Computed values

crystal; symmetry; method; result
orthorhombic Cu2SrSiSe4; I222, no. 23; DFT (r2SCAN); "electron density of states mass 0.40 m_e; effective density of conduction states at 300 K 6.3e+18 per cm³; distance to the next conduction band 1.30 eV; hole mass 0.44 m_e; hole density of states mass 0.45 m_e; effective density of valence states at 300 K 7.5e+18 per cm³"
triclinic Mn3P2O8; P-1, no. 2; r2SCAN+U; "electron density of states mass 0.55 m_e; effective density of conduction states at 300 K 1e+19 per cm³; distance to the next conduction band of its spin 0.65 eV; hole mass 22 m_e; hole density of states mass 13 m_e; effective density of valence states at 300 K 1.1e+21 per cm³"
rhombohedral Sr2VB2O6; R-3m, no. 166; r2SCAN+U; "electron density of states mass 0.57 m_e; effective density of conduction states at 300 K 1.1e+19 per cm³; distance to the next conduction band of its spin 0.65 eV; hole mass 5.2 m_e; hole density of states mass 6.4 m_e; effective density of valence states at 300 K 4.1e+20 per cm³"
tetragonal GaPt2Ti2Sb; I-42d, no. 122; DFT (r2SCAN); "electron density of states mass 1.1 m_e; effective density of conduction states at 300 K 3e+19 per cm³; distance to the next conduction band 0.00 eV; hole mass 1.5 m_e; hole density of states mass 5.3 m_e; effective density of valence states at 300 K 3e+20 per cm³"
monoclinic Nb2TiZnO8; P2, no. 3; DFT (r2SCAN); "electron density of states mass 8.1 m_e; effective density of conduction states at 300 K 5.7e+20 per cm³; distance to the next conduction band 0.09 eV; hole mass 3.2 m_e; hole density of states mass 6.3 m_e; effective density of valence states at 300 K 3.9e+20 per cm³"
Rb3CeF7; Cm; DFT (r2SCAN); "electron density of states mass 46 m_e; effective density of conduction states at 300 K 7.9e+21 per cm³; distance to the next conduction band 0.11 eV; hole mass 26 m_e; hole density of states mass 21 m_e; effective density of valence states at 300 K 2.4e+21 per cm³"
Cs2AlP3O10; P21/c; DFT (r2SCAN); "electron density of states mass 0.51 m_e; effective density of conduction states at 300 K 9.2e+18 per cm³; distance to the next conduction band 1.04 eV; hole mass 7.8 m_e; hole density of states mass 6.2 m_e; effective density of valence states at 300 K 3.9e+20 per cm³"
CsInAl2Br8; R-3; r2SCAN+rVV10; "electron density of states mass 0.51 m_e; effective density of conduction states at 300 K 9.2e+18 per cm³; distance to the next conduction band 0.58 eV; hole mass 4.4 m_e; hole density of states mass 11 m_e; effective density of valence states at 300 K 9.3e+20 per cm³"
triclinic C10H16N2O9S3; P-1, no. 2; r2SCAN+rVV10; "electron density of states mass 11 m_e; effective density of conduction states at 300 K 8.8e+20 per cm³; distance to the next conduction band 0.00 eV; hole density of states mass 21 m_e; effective density of valence states at 300 K 2.5e+21 per cm³; distance to the next valence band 0.00 eV"
orthorhombic PbAsO2F; Cmcm, no. 63; DFT (r2SCAN); "electron density of states mass 0.60 m_e; effective density of conduction states at 300 K 1.2e+19 per cm³; distance to the next conduction band 0.89 eV; hole mass 1.1 m_e; hole density of states mass 3.2 m_e; effective density of valence states at 300 K 1.4e+20 per cm³"
orthorhombic Sn4OSe3; Pmn2_1, no. 31; r2SCAN+rVV10; "electron density of states mass 1.3 m_e; effective density of conduction states at 300 K 3.9e+19 per cm³; distance to the next conduction band 0.00 eV; hole mass 0.45 m_e; hole density of states mass 0.93 m_e; effective density of valence states at 300 K 2.2e+19 per cm³"
Ba2ZrSe4; P21/m; r2SCAN+rVV10; "electron density of states mass 0.77 m_e; effective density of conduction states at 300 K 1.7e+19 per cm³; distance to the next conduction band 0.43 eV; hole mass 1.2 m_e; hole density of states mass 2.1 m_e; effective density of valence states at 300 K 7.5e+19 per cm³"
Rb2CuP; Cmcm; r2SCAN+rVV10; "electron density of states mass 0.45 m_e; effective density of conduction states at 300 K 7.6e+18 per cm³; distance to the next conduction band 0.29 eV; hole mass 2.8 m_e; hole density of states mass 2.3 m_e; effective density of valence states at 300 K 8.9e+19 per cm³"
tetragonal AgLa5Se8; I-4, no. 82; r2SCAN+rVV10; "electron density of states mass 0.81 m_e; effective density of conduction states at 300 K 1.8e+19 per cm³; distance to the next conduction band 0.21 eV; hole mass 1.4 m_e; hole density of states mass 3.1 m_e; effective density of valence states at 300 K 1.4e+20 per cm³"
Sr5Al2F16; Ccce; DFT (r2SCAN); "electron density of states mass 0.58 m_e; effective density of conduction states at 300 K 1.1e+19 per cm³; distance to the next conduction band 0.52 eV; hole mass 15 m_e; hole density of states mass 12 m_e; effective density of valence states at 300 K 1e+21 per cm³"
rhombohedral TlFeS2O8; R-3, no. 148; r2SCAN+U; "electron density of states mass 15 m_e; effective density of conduction states at 300 K 1.5e+21 per cm³; distance to the next conduction band of its spin 0.00 eV; hole mass 6.3 m_e; hole density of states mass 14 m_e; effective density of valence states at 300 K 1.3e+21 per cm³"
tetragonal NH4KI2; I4_1/amd, no. 141; DFT (r2SCAN); "electron density of states mass 0.35 m_e; effective density of conduction states at 300 K 5.2e+18 per cm³; distance to the next conduction band 1.27 eV; hole mass 2.7 m_e; hole density of states mass 4.7 m_e; effective density of valence states at 300 K 2.6e+20 per cm³"
Rb2Pt3USe6; Fmmm; r2SCAN+rVV10; "electron density of states mass 2.7 m_e; effective density of conduction states at 300 K 1.1e+20 per cm³; distance to the next conduction band of its spin 0.04 eV; distance to the conduction bottom of the other spin 0.49 eV; hole mass 2.8 m_e; hole density of states mass 1.6 m_e"
monoclinic DyP5; P2_1/m, no. 11; DFT (r2SCAN); "electron density of states mass 0.72 m_e; effective density of conduction states at 300 K 1.5e+19 per cm³; distance to the next conduction band 0.73 eV; hole mass 0.74 m_e; hole density of states mass 0.76 m_e; effective density of valence states at 300 K 1.7e+19 per cm³"
monoclinic TaFeZn2O6; P2_1/m, no. 11; r2SCAN+U; "electron density of states mass 13 m_e; effective density of conduction states at 300 K 1.2e+21 per cm³; distance to the next conduction band of its spin 0.00 eV; hole mass 4.1 m_e; hole density of states mass 8.6 m_e; effective density of valence states at 300 K 6.4e+20 per cm³"
PbYCuSe2S; Cmcm; DFT (r2SCAN); "electron density of states mass 2.5 m_e; effective density of conduction states at 300 K 9.9e+19 per cm³; distance to the next conduction band 0.00 eV; hole mass 1.8 m_e; hole density of states mass 4.2 m_e; effective density of valence states at 300 K 2.1e+20 per cm³"
orthorhombic K3FrS2; Pmc2_1, no. 26; r2SCAN+rVV10; "electron density of states mass 0.30 m_e; effective density of conduction states at 300 K 4.2e+18 per cm³; distance to the next conduction band 1.01 eV; hole mass 3.0 m_e; hole density of states mass 2.6 m_e; effective density of valence states at 300 K 1.1e+20 per cm³"
monoclinic NaC2O3N2H3; P2_1/m, no. 11; DFT (r2SCAN); "electron density of states mass 7.3 m_e; effective density of conduction states at 300 K 5e+20 per cm³; distance to the next conduction band 0.00 eV; hole mass 2.1 m_e; hole density of states mass 2.2 m_e; effective density of valence states at 300 K 8.2e+19 per cm³"
rhombohedral CdRb2P2O6; R-3m, no. 166; DFT (r2SCAN); "electron density of states mass 0.48 m_e; effective density of conduction states at 300 K 8.4e+18 per cm³; distance to the next conduction band 2.52 eV; hole mass 1.3 m_e; hole density of states mass 5.0 m_e; effective density of valence states at 300 K 2.8e+20 per cm³"
orthorhombic Rb2SeO4; Pnma, no. 62; DFT (r2SCAN); "electron density of states mass 0.54 m_e; effective density of conduction states at 300 K 1e+19 per cm³; distance to the next conduction band 0.86 eV; hole mass 12 m_e; hole density of states mass 8.8 m_e; effective density of valence states at 300 K 6.5e+20 per cm³"
monoclinic RbCoS2O8; C2/m, no. 12; r2SCAN+U; "electron density of states mass 8.5 m_e; effective density of conduction states at 300 K 6.2e+20 per cm³; distance to the next conduction band of its spin 0.21 eV; hole mass 6.3 m_e; hole density of states mass 8.9 m_e; effective density of valence states at 300 K 6.6e+20 per cm³"
RbAuSe; Pmma; r2SCAN+rVV10; "electron density of states mass 0.65 m_e; effective density of conduction states at 300 K 1.3e+19 per cm³; distance to the next conduction band 0.68 eV; hole mass 0.42 m_e; hole density of states mass 2.4 m_e; effective density of valence states at 300 K 9.1e+19 per cm³"
orthorhombic HfCuKS3; Cmcm, no. 63; DFT (r2SCAN); "electron density of states mass 2.0 m_e; effective density of conduction states at 300 K 6.8e+19 per cm³; distance to the next conduction band 0.00 eV; hole mass 0.71 m_e; hole density of states mass 1.4 m_e; effective density of valence states at 300 K 4.2e+19 per cm³"
orthorhombic MnKF3; Imma, no. 74; r2SCAN+U; "electron density of states mass 0.52 m_e; effective density of conduction states at 300 K 9.5e+18 per cm³; distance to the next conduction band of its spin 1.52 eV; hole mass 12 m_e; hole density of states mass 29 m_e; effective density of valence states at 300 K 3.9e+21 per cm³"
monoclinic NiLi2Cs2F6; C2/m, no. 12; r2SCAN+U; "electron density of states mass 6.3 m_e; effective density of conduction states at 300 K 4e+20 per cm³; distance to the next conduction band of its spin 0.59 eV; distance to the conduction bottom of the other spin 1.94 eV; hole mass 27 m_e; hole density of states mass 15 m_e"
tetragonal BeCdS2; P-4m2, no. 115; DFT (r2SCAN); "electron density of states mass 0.26 m_e; effective density of conduction states at 300 K 3.3e+18 per cm³; distance to the next conduction band 1.11 eV; hole mass 0.79 m_e; hole density of states mass 1.6 m_e; effective density of valence states at 300 K 5.3e+19 per cm³"
monoclinic Ga2Na2SeS2; C2/m, no. 12; DFT (r2SCAN); "electron density of states mass 0.33 m_e; effective density of conduction states at 300 K 4.8e+18 per cm³; distance to the next conduction band 1.13 eV; hole mass 0.79 m_e; hole density of states mass 1.7 m_e; effective density of valence states at 300 K 5.7e+19 per cm³"